Simulation summary

We ran r²SCAN on Pd4CuAu intermetallic (P4/mmm) and found that its mean Bader basin volume (Pd) is 15.2 Å³, its mean Bader basin volume (Cu) is 10.9 Å³ and its mean Bader basin volume (Au) is 16.9 Å³.
When MgCN2 (R-3m) (+1.5% [11-20]/[1-100] shear strain) is calculated with AM05, the energy relative to the unstrained cell is 0.397 meV/atom and the shear stress is 0.758 GPa.
We ran r²SCAN on Li2Mo4O13 (lithium molybdenum oxide) (P-1) and found that its energy above hull is 9 meV/atom, its cohesive energy is 5.45 eV/atom and its density is 4.01 g/cm³.
Experiment gives P2S3 (phase not stated) a formation enthalpy of -80 kJ/mol. When P2S3 (Pnma) is calculated with PBEsol+D3(BJ) (remark: doubtful: it includes the strain energy of another functional's geometry), the formation energy is -0.15 eV/atom.
We ran r²SCAN on Ba5Mg3 intermetallic (P4/mmm) and found that its plasma frequency is 2.60 eV, its rms Fermi velocity is 3.81 ×10⁵ m/s, its resistivity times mean free path is 29.7 ×10⁻¹⁶ Ω m², its lowest plasma frequency is 1.20 eV, its highest plasma frequency is 3.07 eV and its resistivity times mean free path along best axis is 21.7 ×10⁻¹⁶ Ω m².
We ran r²SCAN on CuHgPO4 (C2/m) and found that its field gradient Vzz (Cu) is -8.67 ×10²¹ V/m², its field gradient's asymmetry (Cu) is 0.07, its quadrupole coupling size (Cu) is 46.1 MHz, its highest NQR line (Cu) is 23.1 MHz, its field gradient Vzz (P) is 1.67 ×10²¹ V/m² and its field gradient's asymmetry (P) is 0.55.
We ran HSE06+D3 on MgSn2O3 (magnesium tin oxide) (C2/m) ((001) in-plane biaxial strain of -3%) and found that its electron effective mass is 0.61 m_e.
When the neutral oxygen vacancy (V_O) in PbTi2O6 (lead titanium oxide) (C2/m) is calculated with r2SCAN+U, the change of the net moment by a vacancy is 0.00 μB.
When CeRhSb (cerium rhodium antimonide) (F-43m) is calculated with r²SCAN, the computed band gap is 0.31 eV.
We ran r²SCAN on Ba3In3Al2 intermetallic (Cmcm) and found that its electrons per atom (filled shells, Al 3p) is 2.5 and its band centre from the Fermi level (filled shells, Al 3p) is -2.08 eV.
We ran r²SCAN on ordered ScGa0.25Al0.75 (R-3m) and found that its resistivity times mean free path along worst axis is 21.7 ×10⁻¹⁶ Ω m².
We ran r²SCAN on the neutral oxygen vacancy (V_O) in double perovskite Ca2ScNbO6 and found that its change of the net moment by a vacancy is 0.00 μB.
When TiN(001)/In0.5Ga0.5As(001) interface with Ge substituted for Ga or In (areal density 1.44 × 10¹⁴ cm⁻²) is calculated with r²SCAN (remark: the Fermi level reaches a band edge; an idealized interface; this method failed its lab check on Si and Ge), the electron barrier is -0.42 eV and the hole barrier is 0.71 eV.
When La on W's site in 2H-WSe2 (P63/mmc) is calculated with r2SCAN+rVV10 with HSE06 band edges (remark: further charges may be stable), the zero phonon line (electron capture at charge 0) is 1.08 eV, the relaxation energy (electron capture at charge 0) is 0.11 eV, the mean phonon energy (electron capture at charge 0) is 18 meV, the lower bound on the Huang Rhys factor (electron capture at charge 0) is 6.0, the classical barrier to nonradiative capture (electron capture at charge 0) is 2.20 eV and the emission peak if radiative (electron capture at charge 0) is 0.97 eV.
We ran r2SCAN+rVV10 on Y8Ge3Te4S (R-3m) and found that its absorption of a small sphere in water (400 to 700 nm) is 14 μm²/μm³ and its absorption of a small sphere in water (700 to 1350 nm) is 6.0 μm²/μm³.
We ran mBJ on C7H10O5 (P1) (under 2 GPa pressure) and found that its computed smallest direct gap is 6.759 eV.
When Ca2Pt2Cu (Immm) is calculated with r²SCAN, the nearest neighbours (Pt–Cu) is 2.56 Å and the nearest neighbours (Ca–Pt) is 2.96 Å.
We ran r²SCAN on YAgW2O8 (P2/c) (at 300 K) and found that its lattice thermal conductivity (a) is 1.4 W/(m K), its lattice thermal conductivity (b) is 0.85 W/(m K) and its lattice thermal conductivity (c) is 1.2 W/(m K).
When LuO (lutetium oxide) (Fm-3m) is calculated with r²SCAN, the magnetic moment is 0.00 μB/atom.
When Sr2Pt3Zn4In intermetallic (P-4m2) is calculated with r²SCAN, the plasma frequency is 4.54 eV, the rms Fermi velocity is 6.58 ×10⁵ m/s, the resistivity times mean free path is 16.6 ×10⁻¹⁶ Ω m², the lowest plasma frequency is 3.37 eV, the highest plasma frequency is 5.02 eV and the resistivity times mean free path along best axis is 13.5 ×10⁻¹⁶ Ω m².
We ran derived from G0W0@HSE06 on Sr2Bi2Se5 (strontium bismuth selenide) (P-3m1) and found that its widening of HSE06's gap by G0W0 is 0.27 eV.
When Y6Rh5Ag intermetallic (Immm) is calculated with r²SCAN, the states at the Fermi level is 0.52 per eV per atom.
We ran r²SCAN on a (310)-oriented Co5SiB2 surface (I4/mcm) and found that its surface energy is 2.59 J/m2.
We ran r²SCAN on Li4BiRhO6 (lithium bismuth rhodium oxide) (C2) and found that its nearest neighbours (Li–O) is 2.02 Å, its nearest neighbours (Rh–O) is 2.03 Å and its nearest neighbours (Bi–O) is 2.13 Å.
When Ce3Ni2Si8 (cerium nickel silicide) (Cmmm) is calculated with r²SCAN, the magnetic moment is 0.00 μB/atom.
We ran HSE on the (10-10) surface of BeZn2STe2 (P63mc) (6.9 Å film) and found that its surface electron affinity is 3.18 eV.
When the (310) surface of TiW3N4 (Pm-3m) is calculated with r²SCAN (remark: perhaps lowered by a distortion), the surface energy is 0.41 J/m2.
We ran r2SCAN+U on YMnAlO5 (yttrium manganese aluminum oxide) (Pbam) and found that its mean Bader charge (Y) is 2.27 e, its mean Bader charge (Mn) is 2.02 e, its mean Bader charge (Al) is 2.58 e and its mean Bader charge (O) is -1.37 e.
When Rb3Br2Cl (Cmcm) is calculated with LDA, the hole mass (harmonic mean over directions) is 1.599 m_e.
We ran r2SCAN+U on ilmenite NiTiO3 (R-3) (at T = 600 K) and found that its frequency below which heat is carried (50%) is 82 cm-1 and its frequency below which heat is carried (90%) is 232 cm-1.
We ran r²SCAN on ScHfSb (scandium hafnium antimonide) (P4/nmm) (remark: metallic, and in good metals electrons carry most of the heat) and found that its electronic thermal conductivity by Wiedemann Franz at 300 K is 16 W/(m K), its bulk over shear modulus is 2.28, its longitudinal sound speed is 4.21 km/s, its transverse sound speed is 2.22 km/s, its mean sound speed is 2.48 km/s, its Debye temperature is 260 K and its minimum lattice thermal conductivity is 0.60 W/(m K).
As measured, C on HfO2 has a Schottky barrier for electrons of 2.05 eV (graphene contact). As measured, the interface of C with HfO2 has a valence band offset of 2.6 eV (C's edge is the higher, 120 C ALD film on H-terminated diamond). We ran r2SCAN+rVV10 with HSE06 band edges on the cubic C(110)/cubic HfO2(110) heterojunction, lattice match 4 and found that its valence offset (film less substrate) is 1.60 eV and its conduction offset (film less substrate) is 1.48 eV.